Simulation summary

formula & space group & system & method & result \\
\hline
NiSiP2 & P-4m2 & +0.5% biaxial strain in the (001) plane & PBEsol+DMFT & computed E$_{gap}$ 0.00 eV \\
Ca3IrO6 & R-3 & O 1s core level, reference: IrO2, in space group 136 & DFT (r2SCAN) & binding energy relative to the valence band maximum 528.00 eV; BE shift -2.00 eV; initial-state core-level shift -2.86 eV; final-state contribution to the core-level shift 0.85 eV \\